First-principles data

Co₂PtPd [P4/nmm] / DFT-LDA / bulk modulus 258 GPa
LiMg₂Ga [Fm3̄m], electrons as charge carriers / HSE06 with spin–orbit coupling / S (600 K, doping 1e+18 cm⁻³) -5 μV K⁻¹ / S (600 K, doping 1e+19 cm⁻³) -5 μV K⁻¹ / S (600 K, doping 1e+20 cm⁻³) -6 μV K⁻¹ / S (600 K, doping 1e+21 cm⁻³) -12 μV K⁻¹
Ca₆GaN₅ [P6₃/mcm], at 300 K / r2SCAN meta-GGA / ω at 50% κ_ph accumulation 80 cm^-1 / ω at 90% κ_ph accumulation 218 cm^-1
Hf2RuPdBi2 [I-42d], Ru vacancy, in the growth that favours it most / r2SCAN with HSE06 band edges / defect formation energy E^f for a mid-gap Fermi level 0.82 eV
HfMn [Fd3̄m] / PBEsol+DMFT at 600 K with a fixed double counting / proportion of states on the magnetic ions at the poorer edge of the DMFT band gap, defined as 0 if the gap is absent or set by a broad band 0.00 % / mean long-time local moment on manganese in dynamical mean-field theory 1.41 μ_B
Na₅YbNbP₄ [Cc] / r2SCAN meta-GGA / average partial charge on sodium by Bader partitioning 0.82 e / average partial charge on ytterbium by Bader partitioning 1.45 e / average partial charge on niobium by Bader partitioning 1.36 e / average partial charge on phosphorus by Bader partitioning -1.73 e
SrPt₂Bi₄ [P4₂/mnm] / r2SCAN+rVV10 / interband part of Im ε(ω) at a photon energy of 3 eV 13 / interband part of Im ε(ω) at a photon energy of 5 eV 8.8
MgMnGe, slab cut parallel to the (100) plane, about 8 Å thick / DFT-LDA / magnetic moment 0.72 μB/atom
ordered Sn₀.₅Si₀.₅O₂ [I4̄], -3.6% uniaxial strain along [100], other dimensions held / N12 / theoretical minimum vertical band gap 3.786 eV
NdAlO₃ [R3̄c] / GGA-PBE (remark: 4f levels left out) / theoretical lowest direct bandgap 4.38 eV
BeCd2Hg2Se5 [I-4m2] / AK13 (remark: doubtful) / mean electronic dielectric constant ε_∞ 7.016 / n_avg (long-wavelength limit, mean over directions) 2.649
Ge₂ON₂ [Imm2] / r2SCAN meta-GGA / V_zz at the Ge nucleus -2.78 ×10²¹ V/m² / Ge-site field-gradient asymmetry parameter 0.72 / Ge quadrupolar coupling constant C_Q (absolute value) 13.2 MHz / highest NQR transition frequency for Ge 2.10 MHz / V_zz at the O nucleus 12.0 ×10²¹ V/m² / O-site field-gradient asymmetry parameter 0.47
MnPdO₆ [P1] / r2SCAN+rVV10 / single-crystal elastic constant C45 -4.4 GPa / single-crystal elastic constant C46 -10.2 GPa / single-crystal elastic constant C56 6.5 GPa
ordered Mg₀.₂₅Cd₀.₇₅S [I4̄2m] / HSE06 hybrid DFT / ω_max(Γ) of the simulation cell 335.9 cm^-1
Ti₆SnN [R3̄m] / r2SCAN meta-GGA / interband part of Im ε(ω) at a photon energy of 3 eV 12 / interband part of Im ε(ω) at a photon energy of 5 eV 8.2
CeSiO4 [I41/amd] / r2SCAN meta-GGA / shear modulus 62 GPa / modulus of elasticity 165 GPa
SrPb₂NpO₈ [Cmmm] / HSE06 hybrid DFT / theoretical lowest direct bandgap 2.14 eV
La₂NiPt [P2₁/m] / r2SCAN meta-GGA / shear modulus 17.3 GPa / modulus of elasticity 48.2 GPa / Poisson coefficient 0.39 / volumetric mass density 9.15 g/cm3 / bulk modulus (K) 73.1 GPa / universal elastic anisotropy (A_U) 0.65
BiInWSe₅ [P1̄] / r2SCAN+rVV10 / theoretical bandgap 0.14 eV
Remeika phase La₃Co₄Sn₁₃ / r2SCAN meta-GGA / optical absorption per unit volume of a small spherical particle in water between 400 and 700 nm 10 μm²/μm³ / optical absorption per unit volume of a small spherical particle in water between 700 and 1350 nm 3.2 μm²/μm³
L12 Fe₃Pt [Pm3̄m] / r2SCAN meta-GGA / enthalpy of formation -0.15 eV/atom
Ti₉In₂GaN₃ [P3̄m1] / GGA-PBEsol / DOS within ~0.4 eV of E_F 1.085 states/eV per atom
TmBi₂O₄I [P4/mmm], at 600 K / r2SCAN meta-GGA / frequency at 50% cumulative lattice thermal conductivity for 100 nm grains 70 cm^-1 / frequency at 90% cumulative lattice thermal conductivity for 100 nm grains 323 cm^-1
Pt4Cu3Sb [I4/mmm] / r2SCAN meta-GGA / plasma frequency 6.19 eV / rms electron group velocity at E_F 8.25 ×10⁵ m/s / interconnect figure of merit ρλ 11.1 ×10⁻¹⁶ Ω m² / minimum unscreened plasma frequency 5.67 eV / largest intraband plasma frequency 7.13 eV / resistivity scaling figure of merit ρλ for the best axis 8.67 ×10⁻¹⁶ Ω m²
α-quartz GeO₂, small hole polaron / r2SCAN meta-GGA / self-trapping energy E_ST 0.81 eV / level energy relative to the VBM (E − E_VBM) 2.12 eV / strain energy of the distorted lattice 1.31 eV / barrier height for site-to-site hopping 0.22 eV
Y2HfO5 [Cmcm], interstitial Br / r2SCAN, against HSE06's band edges / donor ionisation energy (E_C − E_D) 3.97 eV / acceptor ionization energy 1.81 eV / depth of the defect's deepest level from the nearer band edge 1.81 eV
Fm-3m MgO(100) on F-43m GaAs(100), fit 2 / r2SCAN+rVV10 with HSE06 band edges (remark: this method missed its lab check) / E_c(film) - E_c(substrate) 2.29 eV; vs observed: the interface of MgO with GaAs: conduction band offset 2.2 eV (in size, (001) face, MgO on GaAs(001), photoemission)
rhombohedral RbHoS₂(0001) covered by tetragonal LaOF(101) / r2SCAN+rVV10 / ideal work of separation (W_sep) 0.23 J m⁻² / closest atomic contact across the interface 3.08 Å / dipole-induced potential shift at the interface 0.60 eV
Nb₃Mo₄ [R3m] / HSE06 hybrid DFT / DOS within ~0.2 eV of E_F 0.428 states/eV per atom
Au₄SnP₁₀ [R3m], hole transport / HSE06 with spin–orbit coupling / peak relaxation-time-normalized power factor at 300 K 2.5 ×10¹⁰ W/(m K² s) / peak relaxation-time-normalized power factor at 600 K 6.9 ×10¹⁰ W/(m K² s) / peak relaxation-time-normalized power factor at 900 K 13 ×10¹⁰ W/(m K² s)
PtNiCuAl3 [P4mm] / r2SCAN-L / DOS within ~0.2 eV of E_F 0.300 states/eV per atom
Y₆AsO₁₂ [R3̄] / r2SCAN meta-GGA / resistivity–mean free path product along the worst axis 123 ×10⁻¹⁶ Ω m² / degree of spin polarization of the current -100 %